Computed values

r2SCAN meta-GGA predicts that Zn3GaAl4 [P3m1, trigonal] has an RMS Fermi velocity vF,rms of 12.07 10⁵ m/s, an a-axis plasma frequency of 8.46 eV, an unscreened plasma frequency along b of 8.46 eV and a plasma frequency for light polarized along c of 8.84 eV.
r2SCAN meta-GGA predicts that Nb2Si [I4/mcm, tetragonal] has an RMS Fermi velocity vF,rms of 3.32 10⁵ m/s, an a-axis plasma frequency of 2.87 eV, an unscreened plasma frequency along b of 2.87 eV and a plasma frequency for light polarized along c of 3.85 eV.